Calculated properties

When Y4Cu3Al5 in C2/m is calculated with r²SCAN, the unit cell volume (Z = 2) is 451.2 Å³ and the volume per atom is 18.80 Å³.
We ran r²SCAN on NaAcPb₂S₄ in I4/mmm and found that its unit cell volume is 429.3 Å³, its number of formula units Z is 2 and its volume per atom is 26.83 Å³.
We ran OFR2 on Sr2ZrAlO6 in Fm-3m and found that its conventional cell volume is 495.8 Å³ and its number of atoms in the cell is 40.
We ran DFT-LDA on AlBP2 in P-3m1 and found that its unit cell volume is 115.0 Å³ and its number of atoms in the cell is 8.
We ran r²SCAN on Sc2MnAgC in P4/mmm (remark: not the ground state; doubtful) and found that its unit-cell volume (5 atoms) is 82.15 Å³ and its volume per atom is 16.43 Å³.
We ran r²SCAN on Bi2(SeO3)3 in Pnma and found that its conventional cell volume (56 atoms) is 881.4 Å³.
We ran r²SCAN+rVV10 on Na₂MgSnS₄ in C2 and found that its cell volume (Z = 2) is 360.6 Å³.
When YWN₃ in Pm is calculated with rev-vdW-DF2, the cell volume (Z = 1) is 75.66 Å³.
When RbAgGe₂ in P4/mmm is calculated with GGA-PBEsol, the unit cell volume (4 atoms) is 188.4 Å³ and the volume per atom is 47.11 Å³.
When MgIn2Te4 in I-4 is calculated with r²SCAN+rVV10, the volume of the conventional unit cell is 493.9 Å³ and the number of formula units Z is 2.
We ran MACE-MPA-0 (a learned potential that was trained on PBE), at its own relaxed structure and not DFT's on rhombohedral B₄C and found that its unit cell volume (hexagonal axes) is 333.9 Å³ and its number of formula units Z is 9.
When Bi₂NiFeO₆ in Pc is calculated with r²SCAN+U, the unit cell volume is 242.4 Å³ and the number of atoms in the cell is 20.